First-principles data

Compound; Space group; Functional; Result
SrIBr; Pnma; vdW-DF3-opt2; "conventional cell volume 391.4 Å³; number of formula units Z 4; volume per atom 32.62 Å³"
In2AlPSb2; P3m1; PBEsol; unit cell volume (6 atoms) 177.2 Å³
Pb3SnSeTe3; P4/mmm; SCAN; "volume of the unit cell (Z = 1) 259.5 Å³; volume per atom 32.44 Å³"
Ru2O3; R-3c; SCAN+rVV10; "cell volume V (hexagonal axes) 312.1 Å³; number of atoms in the cell 30; volume per atom 10.40 Å³"